Compound; Symmetry; Functional; Remark; Result
CaCo2Sn2; I4/mmm; HSE; -; volume of the unit cell (10 atoms) 196.3 Å³
Co2Ca2Ge2C; C2/m; PET-OMat-S (machine-learned potential); -; unit cell volume (Z = 2) 235.4 Å³
Ni2InSb; Fm-3m; GGA-PBE; -; volume of the unit cell (Z = 4) 263.5 Å³
Mn4DySrO7; C2; PBE+U; -; "conventional cell volume 371.8 Å³; number of atoms in the cell 26"
Ga3Pd2Dy; P6/mmm; r²SCAN; -; "cell volume 103.1 Å³; number of formula units Z 1; volume per atom 17.18 Å³"
MnTlCs2Cl6; Fm-3m; r2SCAN+U+rVV10; -; unit cell volume (Z = 4) 1180 Å³
Zn4Ni3; P63/m; r²SCAN; -; "conventional cell volume 167.2 Å³; number of formula units Z 2"
PtNaRbP2; Cmcm; GGA-PBE; -; "unit-cell volume (Z = 4) 497.4 Å³; volume per atom 24.87 Å³"
Ni3In; P63/mmc; GGA-PBEsol; -; "volume of the conventional unit cell 100.0 Å³; number of formula units Z 2"
NbZrSi2Sb2; P4mm; MS-PBEl; -; "cell volume V (6 atoms) 114.5 Å³; volume per atom 19.08 Å³"
ScBiO3; R3c; r²SCAN; -; "unit cell volume (hexagonal axes) 413.7 Å³; number of formula units Z 6"
InZr3C; Pm-3m; r2SCAN-L; -; "conventional cell volume (Z = 1) 95.48 Å³; volume per atom 19.10 Å³"
Bi4Se3; C2/m; PET-OMAD-S+D3(BJ) (machine-learned potential); doubtful; "volume of the conventional unit cell 392.1 Å³; number of formula units Z 2"
Ti3ZrSe6Te2; P3m1; rev-vdW-DF2; -; "volume of the conventional unit cell 284.6 Å³; number of atoms in the cell 12; volume per atom 23.71 Å³"
Ir3Ca2As4; P4mm; GGA-PBEsol; -; cell volume (9 atoms) 167.8 Å³
TiHfSi2O8; Immm; GGA-PBE; -; "volume of the unit cell 237.5 Å³; number of atoms in the cell 24; volume per atom 9.895 Å³"
Ruddlesden–Popper Ti2Sr3O7; I4/mmm; MACE-MPA-0 (machine-learned potential); -; "unit cell volume 318.7 Å³; number of atoms in the cell 24; volume per atom 13.28 Å³"
Ir2Ni6GeSi3; Pm; PET-OMat-S (machine-learned potential); -; "unit cell volume 145.7 Å³; number of atoms in the cell 12; volume per atom 12.14 Å³"
Mg5CdSe6; P3m1; mBEEF; -; "cell volume V 320.0 Å³; number of formula units Z 1; volume per atom 26.67 Å³"
AlPr3N; Pm-3m; r2SCAN+rVV10; -; "volume of the conventional unit cell 127.1 Å³; number of formula units Z 1"
CuYTe2; R-3m; r²SCAN; -; volume of the unit cell (hexagonal axes, 12 atoms) 320.8 Å³
PdPtTe4; P-3m1; rSCAN; -; volume of the conventional unit cell (Z = 1) 153.1 Å³
Ni6ZrGe6; P6/mmm; r²SCAN; -; "unit cell volume 172.7 Å³; number of formula units Z 1"
RhMn2N; R-3m; r²SCAN; -; "unit cell volume (hexagonal axes) 139.1 Å³; number of atoms in the cell 12"